Calculated properties

Ti$_{2}$SSe$_{3}$ [P3m1]; PBE+D3(BJ); unit cell volume (6 atoms): 122.5 Å³
LiNbI$_{2}$Br$_{4}$ [P1]; HSEsol; unit cell volume (8 atoms): 254.7 Å³
In$_{2}$Al$_{2}$PSb$_{3}$ [R3m]; GGA-PBEsol; unit cell volume (hexagonal axes): 706.6 Å³; number of formula units Z: 3
Ti$_{2}$SiGe$_{3}$ [C2]; r²SCAN; unit cell volume: 184.4 Å³; number of formula units Z: 2; volume per atom: 15.37 Å³
Hf$_{2}$B [R$\bar{3}$m]; r²SCAN; unit cell volume (hexagonal axes): 291.4 Å³; number of formula units Z: 6
HgSe (mercuric selenide) [P$\bar{3}$m1]; r²SCAN+D4; unit cell volume (4 atoms): 115.7 Å³
Hf$_{2}$Ga [I4/mcm]; r²SCAN; unit cell volume (Z = 4): 235.0 Å³; volume per atom: 19.58 Å³
ICl (iodine chloride) [P2$_{1}$/c]; BLYP (remark: it relaxed far from the starting structure); unit cell volume: 2361 Å³; number of formula units Z: 8; volume per atom: 147.6 Å³
IrNi$_{2}$ [I4/mcm]; PET-OMat-S (machine-learned potential); unit cell volume: 161.7 Å³; number of atoms in the cell: 12; volume per atom: 13.48 Å³
ZrTiPd$_{2}$Si$_{2}$ [P$\bar{4}$m2]; r²SCAN; unit cell volume: 106.2 Å³; number of formula units Z: 1; volume per atom: 17.70 Å³
Heusler TiFe2Sn [Fm-3m]; MACE-MPA-0 (machine-learned potential); unit cell volume: 220.1 Å³; number of atoms in the cell: 16; volume per atom: 13.76 Å³
Ag$_{2}$Cu$_{3}$CoSn$_{2}$ [Pm]; GGA-PBEsol; unit cell volume: 119.8 Å³; number of formula units Z: 1
FeCo$_{3}$PtNi$_{3}$ [P4mm]; GGA-PBE; unit cell volume (8 atoms): 93.32 Å³; volume per atom: 11.67 Å³
InGa$_{2}$AlSb$_{4}$ [I$\bar{4}$]; PET-OMat-S (machine-learned potential); unit cell volume: 505.6 Å³; number of formula units Z: 2
Ni$_{3}$In [P6$_{3}$/mmc]; GGA-PBEsol; unit cell volume: 100.0 Å³; number of atoms in the cell: 8
Ni$_{4}$FeAl$_{5}$ [P4/mmm]; GGA-PBEsol; unit cell volume (10 atoms): 116.7 Å³